DFT results

ThAl2 [Fd-3m]
functional: DFT (r2SCAN)
unscreened Drude ħω_p: 4.75 eV
first (lowest) plasmon energy: 14.40 eV
Q_LSP (−ε′/ε″) at 633 nm: 0.34
solar absorptance α_s (opaque): 31 %
visible transmittance T_vis at a film thickness of 10 nm: 14 %
mean interband ε″ (800–2500 nm): 49

Y2Au3ZnAl4 [P-4m2]
functional: DFT (r2SCAN)
unscreened Drude ħω_p: 5.40 eV
minimum unscreened plasma energy over polarizations: 4.66 eV
first (lowest) plasmon energy: 13.77 eV
Q_LSP (−ε′/ε″) at 633 nm: 0.38
solar absorptance α_s (opaque): 39 %
visible transmittance T_vis at a film thickness of 10 nm: 36 %

Mg5Ge3 [I4/mcm]
functional: DFT (r2SCAN)
unscreened Drude ħω_p: 3.44 eV
minimum unscreened plasma energy over polarizations: 2.58 eV
first (lowest) plasmon energy: 14.22 eV
solar absorptance α_s (opaque): 44 %
visible transmittance T_vis at a film thickness of 10 nm: 15 %
hyperbolic bandwidth: 0.00 eV

Sr2Pt3AgGe4 [P-4m2]
functional: DFT (r2SCAN)
unscreened Drude ħω_p: 4.58 eV
minimum unscreened plasma energy over polarizations: 2.88 eV
first (lowest) plasmon energy: 13.07 eV
Q_LSP (−ε′/ε″) at 633 nm: 0.80
solar absorptance α_s (opaque): 36 %
visible transmittance T_vis at a film thickness of 10 nm: 39 %

Y3RhAu2Zn3 [P-62m]
functional: DFT (r2SCAN)
unscreened Drude ħω_p: 3.97 eV
minimum unscreened plasma energy over polarizations: 3.41 eV
first (lowest) plasmon energy: 13.32 eV
Q_LSP (−ε′/ε″) at 633 nm: 0.60
solar absorptance α_s (opaque): 37 %
visible transmittance T_vis at a film thickness of 10 nm: 35 %

ZrAuZn [P-6m2]
functional: DFT (r2SCAN)
unscreened Drude ħω_p: 5.23 eV
minimum unscreened plasma energy over polarizations: 3.69 eV
first (lowest) plasmon energy: 13.08 eV
Q_LSP (−ε′/ε″) at 633 nm: 0.18
solar absorptance α_s (opaque): 39 %
visible transmittance T_vis at a film thickness of 10 nm: 23 %

SrLa2GaN [P4/mmm]
functional: r²SCAN+rVV10
unscreened Drude ħω_p: 2.29 eV
first (lowest) plasmon energy: 10.92 eV
solar absorptance α_s (opaque): 52 %
visible transmittance T_vis at a film thickness of 10 nm: 31 %
hyperbolic bandwidth: 0.00 eV
mean interband ε″ (800–2500 nm): 19

Mg3Au2Ga3 [Cmcm]
functional: DFT (r2SCAN)
unscreened Drude ħω_p: 5.34 eV
minimum unscreened plasma energy over polarizations: 4.14 eV
first (lowest) plasmon energy: 13.10 eV
Q_LSP (−ε′/ε″) at 633 nm: 0.60
solar absorptance α_s (opaque): 28 %
visible transmittance T_vis at a film thickness of 10 nm: 22 %

Sc2InAl2 [Cmmm]
functional: DFT (r2SCAN)
unscreened Drude ħω_p: 3.72 eV
minimum unscreened plasma energy over polarizations: 3.19 eV
first (lowest) plasmon energy: 14.08 eV
solar absorptance α_s (opaque): 46 %
visible transmittance T_vis at a film thickness of 10 nm: 23 %
hyperbolic bandwidth: 0.00 eV

Ti4WGa3 [I4/mmm]
functional: DFT (r2SCAN)
unscreened Drude ħω_p: 2.40 eV
minimum unscreened plasma energy over polarizations: 2.25 eV
first (lowest) plasmon energy: 17.55 eV
solar absorptance α_s (opaque): 46 %
visible transmittance T_vis at a film thickness of 10 nm: 18 %
hyperbolic bandwidth: 0.00 eV

Mg3Rh5B2 [P4/mbm]
functional: DFT (r2SCAN)
unscreened Drude ħω_p: 4.87 eV
minimum unscreened plasma energy over polarizations: 3.54 eV
first (lowest) plasmon energy: 17.12 eV
Q_LSP (−ε′/ε″) at 633 nm: 0.13
solar absorptance α_s (opaque): 39 %
visible transmittance T_vis at a film thickness of 10 nm: 30 %

NbAl2 [Cmmm]
functional: DFT (r2SCAN)
unscreened Drude ħω_p: 4.21 eV
minimum unscreened plasma energy over polarizations: 4.14 eV
first (lowest) plasmon energy: 17.80 eV
solar absorptance α_s (opaque): 46 %
visible transmittance T_vis at a film thickness of 10 nm: 29 %
hyperbolic bandwidth: 0.00 eV

CoIrZnGe [F-43m]
functional: DFT (r2SCAN)
unscreened Drude ħω_p: 4.92 eV
first (lowest) plasmon energy: 19.98 eV
Q_LSP (−ε′/ε″) at 633 nm: 0.18
solar absorptance α_s (opaque): 43 %
visible transmittance T_vis at a film thickness of 10 nm: 25 %
mean interband ε″ (800–2500 nm): 23

NiRhSi2 [P4mm]
functional: DFT (r2SCAN)
unscreened Drude ħω_p: 4.72 eV
minimum unscreened plasma energy over polarizations: 4.50 eV
first (lowest) plasmon energy: 21.46 eV
interband threshold energy E_ib: 0.52 eV
solar absorptance α_s (opaque): 50 %
visible transmittance T_vis at a film thickness of 10 nm: 22 %

La2IrCuGe4 [Amm2]
functional: DFT (r2SCAN)
unscreened Drude ħω_p: 3.46 eV
minimum unscreened plasma energy over polarizations: 2.08 eV
first (lowest) plasmon energy: 15.27 eV
Q_LSP (−ε′/ε″) at 633 nm: 0.01
solar absorptance α_s (opaque): 45 %
visible transmittance T_vis at a film thickness of 10 nm: 30 %

TiCu2P [I4_1/amd]
functional: DFT (r2SCAN)
unscreened Drude ħω_p: 3.17 eV
minimum unscreened plasma energy over polarizations: 2.69 eV
solar absorptance α_s (opaque): 45 %
visible transmittance T_vis at a film thickness of 10 nm: 23 %
mean interband ε″ (800–2500 nm): 35

SrAg4Al6 [P-6m2]
functional: DFT (r2SCAN)
unscreened Drude ħω_p: 4.56 eV
minimum unscreened plasma energy over polarizations: 3.96 eV
first (lowest) plasmon energy: 13.22 eV
Q_LSP (−ε′/ε″) at 633 nm: 0.60
solar absorptance α_s (opaque): 30 %
visible transmittance T_vis at a film thickness of 10 nm: 21 %

SrLa3O4Se3 [Amm2]
functional: DFT (r2SCAN)
unscreened Drude ħω_p: 3.12 eV
minimum unscreened plasma energy over polarizations: 0.18 eV
first (lowest) plasmon energy: 3.43 eV
interband threshold energy E_ib: 0.84 eV
energy width of the transparent range above the plasmon: 0.00 eV
solar absorptance α_s (opaque): 69 %

Hf2Mo3Si4 [P2_1/c]
functional: DFT (r2SCAN)
unscreened Drude ħω_p: 2.81 eV
minimum unscreened plasma energy over polarizations: 2.56 eV
first (lowest) plasmon energy: 20.62 eV
solar absorptance α_s (opaque): 44 %
visible transmittance T_vis at a film thickness of 10 nm: 25 %
hyperbolic bandwidth: 0.00 eV

MgInGa4 [F-43m]
functional: DFT (r2SCAN)
unscreened Drude ħω_p: 9.48 eV
first (lowest) plasmon energy: 12.87 eV
Q_LSP (−ε′/ε″) at 633 nm: 2.5
solar absorptance α_s (opaque): 9 %
visible transmittance T_vis at a film thickness of 10 nm: 10 %
mean interband ε″ (800–2500 nm): 105

Y5GeSe4 [I4/m]
functional: DFT (r2SCAN)
unscreened Drude ħω_p: 4.80 eV
minimum unscreened plasma energy over polarizations: 4.64 eV
first (lowest) plasmon energy: 1.70 eV
energy width of the transparent range above the plasmon: 0.00 eV
solar absorptance α_s (opaque): 50 %
visible transmittance T_vis at a film thickness of 10 nm: 60 %

HfMnFe4 [F-43m]
functional: DFT (r2SCAN)
unscreened Drude ħω_p: 3.39 eV
first (lowest) plasmon energy: 9.51 eV
Q_LSP (−ε′/ε″) at 633 nm: 0.08
solar absorptance α_s (opaque): 39 %
visible transmittance T_vis at a film thickness of 10 nm: 18 %
mean interband ε″ (800–2500 nm): 49

ScPd8Sb2 [Immm]
functional: DFT (r2SCAN)
unscreened Drude ħω_p: 3.90 eV
minimum unscreened plasma energy over polarizations: 3.00 eV
Q_LSP (−ε′/ε″) at 633 nm: 0.14
solar absorptance α_s (opaque): 41 %
visible transmittance T_vis at a film thickness of 10 nm: 24 %
hyperbolic bandwidth: 0.00 eV

Ca3MgAg4 [P4/mmm]
functional: DFT (r2SCAN)
unscreened Drude ħω_p: 5.36 eV
first (lowest) plasmon energy: 7.90 eV
Q_LSP (−ε′/ε″) at 633 nm: 2.1
solar absorptance α_s (opaque): 21 %
visible transmittance T_vis at a film thickness of 10 nm: 49 %
hyperbolic bandwidth: 0.00 eV